{"compound": "cubic NbWCr2", "space_group": "Fm-3m", "method": "hybrid DFT (HSE06)", "remark": "doubtful: it includes the strain energy of another functional's geometry", "formation energy from the elements [eV/atom]": 0.48}
{"compound": "Y3Cu2Ag", "space_group": "P4/mmm", "method": "DFT (r2SCAN)", "B_0 [GPa]": 74}
{"compound": "cubic CrAl4", "space_group": "Im-3m", "method": "DFT (r2SCAN)", "highest Γ-point phonon frequency of the simulation cell [cm^-1]": 419.5}
{"compound": "orthorhombic Y2NiZn", "space_group": "Amm2", "method": "WC", "density of states N(E) averaged over approximately E_F ± 0.2 eV [states/eV per atom]": 0.903, "average v_F [10⁵ m/s]": 2.689}
{"compound": "vivianite (Fe3(PO4)2·8H2O)", "system": "(010) surface, 2 H termination above 2 O and 2 H", "method": "r2SCAN+U+rVV10", "on-site magnetic moment μ of the outermost Fe atoms [μ_B]": 3.47}
{"compound": "monoclinic MnFeF4", "space_group": "P21/c", "method": "hybrid DFT (HSE06)", "computed direct band gap [eV]": 3.62}
{"compound": "monoclinic Sn4TeSe2S", "space_group": "P2/m", "system": "hole transport", "method": "HSE06 + SOC", "thermopower at 900 K for a doping level of 1e+18 cm⁻³ [μV K⁻¹]": 1, "thermopower at 900 K for a doping level of 1e+19 cm⁻³ [μV K⁻¹]": 10, "thermopower at 900 K for a doping level of 1e+20 cm⁻³ [μV K⁻¹]": 97, "thermopower at 900 K for a doping level of 1e+21 cm⁻³ [μV K⁻¹]": 97}
{"compound": "monoclinic Ag2Ga2TeS3", "space_group": "C2", "method": "DFT (r2SCAN)", "largest electro-optic tensor element r_ij [pm/V]": 5.79, "largest product of the cubed refractive index and the Pockels coefficient [pm/V]": 112, "largest electro-optic n³r normalised to the permittivity along the field [pm/V]": 10.9}
{"compound": "monoclinic MoGaOI4", "space_group": "C2", "method": "r2SCAN+rVV10", "remark": "doubtful: it includes the strain energy of another functional's geometry", "formation energy from the elements [eV/atom]": -0.87}
{"compound": "monoclinic HgUCl4", "space_group": "C2/c", "method": "r2SCAN+rVV10", "energy above hull (E_hull) [meV/atom]": 141, "atomisation energy per atom [eV/atom]": 3.70, "calculated density [g/cm3]": 4.85, "ΔE_f with SOC [eV/atom]": -1.685}
{"compound": "PtZn on top of Si(001)", "method": "DFT (r2SCAN)", "interface energy E_int [J m⁻²]": 0.23}
{"compound": "monoclinic silicon(IV) sulfide (SiS2)", "space_group": "P21/c", "system": "Pd incorporated on the Si sublattice (Pd_Si), 1 in 12", "method": "B1WC", "computed gap between the highest occupied and lowest unoccupied levels [eV]": 1.659}